{"formula": "zirconium selenide ZrSe", "sg": "Cmcm", "xc": "vdW-DF-cx", "unit-cell volume (Z = 4) [Å³]": 158.5}